First-principles data

ZnInPS (space group R3m), Sn on In's site by r2SCAN with HSE06 band edges (remark: further charges may be stable) => N_unpaired (q = +1) 0.00, N_unpaired (q = 0) 1
MgPd₂PtO₆ (space group Cmmm, #65), vacant O site (Va(O)), Wyckoff site 8p, x = 0.21, y = 0.37, z = 0 by r2SCAN with HSE06 band edges => N_unpaired (q = 0) 0.00, N_unpaired (q = -1) 1
rock-salt CdS (space group Fm-3m), Ag on Cd's site by r2SCAN with HSE06 band edges => N_unpaired (q = 0) 1, N_unpaired (q = -1) 0.00
La₃AgO₆ (space group P2/m, #10), interstitial O (Oᵢ) by r2SCAN with HSE06 band edges => N_unpaired (q = +2) 0.00, N_unpaired (q = +1) 1, N_unpaired (q = 0) 0.00, N_unpaired (q = -1) 1, N_unpaired (q = -2) 0.00
LiNbO3-type ZnSnO₃ (space group R3c, #161), Zn antisite on the Sn site (Zn(Sn)) by r2SCAN with HSE06 band edges (remark: further charges may be stable) => N_unpaired (q = 0) 2, N_unpaired (q = -1) 1, N_unpaired (q = -2) 0.00
BaSi(PO₄)₂ (space group C2/m, #12), N replacing O (N(O)), 8j, frac. coords. 0.02 0.25 0.33 by r2SCAN with HSE06 band edges (remark: further charges may be stable) => N_unpaired (q = 0) 1, N_unpaired (q = -1) 0.00
Hg2GeSiAs4 (space group I-4), Co on Ge's site by r2SCAN+rVV10 with HSE06 band edges (remark: further charges may be stable) => N_unpaired (q = -1) 2
rocksalt MgSe, Li replacing Mg (Li(Mg)) by r2SCAN with HSE06 band edges (remark: further charges may be stable) => N_unpaired (q = 0) 1, N_unpaired (q = -1) 0.00
alpha-Al₂O₃ (space group R-3c, #167), Mn replacing Al (Mn(Al)) by r2SCAN with HSE06 band edges (remark: further charges may be stable) => N_unpaired (q = +1) 3, N_unpaired (q = 0) 4, N_unpaired (q = -1) 5
cubic In₂O₃, interstitial Cl (Clᵢ) by r2SCAN with HSE06 band edges (remark: further charges may be stable) => N_unpaired (q = +3) 0.00, N_unpaired (q = +1) 0.00, N_unpaired (q = 0) 1, N_unpaired (q = -1) 0.00
Hf₂ON₂ (space group P1, #1), N antisite on the O site (N(O)), crystallographic site 1a located at 0.24, 0.78, 0.74 by r2SCAN with HSE06 band edges (remark: further charges may be stable) => N_unpaired (q = 0) 1, N_unpaired (q = -1) 0.00
BaMg2Sb2 (space group P-3m1), interstitial Sb by r2SCAN+rVV10 with HSE06 band edges => N_unpaired (q = +3) 0.00, N_unpaired (q = +2) 1, N_unpaired (q = +1) 0.00, N_unpaired (q = 0) 1
CaZrGeO5 (space group P-1), Nb on Zr's site, site 1a at 0 0 0 by r2SCAN with HSE06 band edges => N_unpaired (q = +1) 0.00, N_unpaired (q = 0) 1, N_unpaired (q = -1) 0.00, N_unpaired (q = -2) 1, N_unpaired (q = -3) 0.00
Ag₂BeGeSe₄ (space group I-4, #82), F replacing Se (F(Se)) by r2SCAN with HSE06 band edges => N_unpaired (q = +1) 0.00, N_unpaired (q = 0) 1, N_unpaired (q = -1) 0.00
AgInW2O8 (space group P2/c), Ni on In's site by r2SCAN with HSE06 band edges => N_unpaired (q = -1) 2
wolframite-type MgWO4 (space group P2/c), interstitial W by r2SCAN with HSE06 band edges (remark: further charges may be stable) => N_unpaired (q = +6) 0.00, N_unpaired (q = +4) 0.00, N_unpaired (q = +3) 1, N_unpaired (q = +2) 0.00, N_unpaired (q = +1) 1